At the HSE06, on the structure from r2SCAN+rVV10, of the electrons alone, at long wavelengths level, rhombohedral AlCDyO [R$\bar{3}$m, #166] shows a n (HSE06) of 2.662 and a Δn (HSE06) of 0.390.